Calculated properties

r²SCAN gives monoclinic Li₃Ni₄CoO₈ (space group No. 12) a transmittance of daylight through a film 10 nm thick of 70 %, a plasmonic quality −ε1/ε2 at 633 nm of 0.00, a reflectance at 633 nm of 21 %, a contrast of the reflectance between polarisations at 633 nm of 2 points, a mean ε2 of the transitions between bands from 800 to 2500 nm of 5.7 and a mean absorption of a small sphere in water from 700 to 1350 nm of 5.6 μm² per μm³.

r²SCAN+rVV10 predicts that rhombohedral Ca₃Y₂Te₃Se₂ (space group No. 160) has a transmittance of daylight through a film 10 nm thick of 80 %, a plasmonic quality −ε1/ε2 at 633 nm of 0.00, a reflectance at 633 nm of 20 % and a contrast of the reflectance between polarisations at 633 nm of 30 points.